dizirconium silicide (space group I4/mcm)
functional: r²SCAN
volume of the conventional unit cell (Z = 4): 232.8 Å³

CaMnC (space group P4₂/nnm)
functional: r²SCAN
volume of the conventional unit cell: 209.6 Å³
number of formula units Z: 4

CrCdInF6 (space group P312)
functional: PET-OMat-S (machine-learned potential)
volume of the conventional unit cell: 163.2 Å³
number of formula units Z: 1

PbZnSeTe (space group P2/m)
functional: PBEsol
volume of the conventional unit cell: 203.6 Å³
number of formula units Z: 2

YNi (space group Cmcm)
functional: r²SCAN
volume of the conventional unit cell (8 atoms): 160.8 Å³

TiRuFeGe (space group F-43m)
functional: revTPSS
volume of the conventional unit cell: 202.8 Å³
number of formula units Z: 4
volume per atom: 12.68 Å³

InGaSn₂O₆ (space group R3)
functional: PBE
volume of the conventional unit cell (hexagonal axes, 30 atoms): 393.8 Å³

CsKVF₂Br₄ (space group I-4m2)
functional: HSE06
volume of the conventional unit cell: 575.4 Å³
number of formula units Z: 2

LiPbNp₂O₈ (space group C2/m)
functional: r²SCAN
volume of the conventional unit cell: 357.4 Å³
number of formula units Z: 2

sulvanite-type copper niobium selenide
functional: PET-OMAD-S (machine-learned potential)
volume of the conventional unit cell: 174.4 Å³
number of formula units Z: 1

Li₂CaSi (space group F-43m)
functional: PBEsol
volume of the conventional unit cell: 308.7 Å³
number of atoms in the cell: 16

Ru₂GeSi (space group P2₁)
functional: MACE-MPA-0 (machine-learned potential)
volume of the conventional unit cell (8 atoms): 111.6 Å³